First-principles data

Formula; Symmetry; System; Functional; Result
Mo2N; I41/amd; +2.4% uniaxial strain along [110]; PBEsol+DMFT; electronic specific-heat coefficient γ 5.835 mJ/(mol K²)
Mo3 W1; Cmmm, no. 65; -; r²SCAN; "ΔE_hull 6 meV per atom; cohesive energy (E_coh) 6.21 eV/atom; density of states at the Fermi level 0.51 per eV per atom; bare Sommerfeld coefficient 4.80 mJ/(mol K²); ρ_calc 12.46 g cm⁻³; E_form (SOC) 0.006 eV/atom"
Ag14 Au1 Mg1; Amm2, no. 38; -; r²SCAN; "ΔE_hull 26 meV per atom; cohesive energy (E_coh) 2.88 eV/atom; density of states at the Fermi level 0.26 per eV per atom; bare Sommerfeld coefficient 9.8 mJ/(mol K²); ρ_calc 10.37 g cm⁻³; E_form (SOC) -0.051 eV/atom"
Bi1 Sn1 Y2; Cmcm, no. 63; -; r2SCAN+rVV10; "ΔE_hull 23 meV per atom; cohesive energy (E_coh) 4.67 eV/atom; density of states at the Fermi level 0.35 per eV per atom; bare Sommerfeld coefficient 3.28 mJ/(mol K²); ρ_calc 7.18 g cm⁻³; E_form (SOC) -0.986 eV/atom"